Computed values

We ran r2SCAN meta-GGA on Hf5N4Sc (C2/m, monoclinic) and found that its E_f is -1.59 eV per atom.